DFT results

revPBE predicts that orthorhombic I in Cmce (remark: it relaxed far from the starting structure) has a unit cell volume of 612.7 Å³ and a number of atoms in the cell of 8.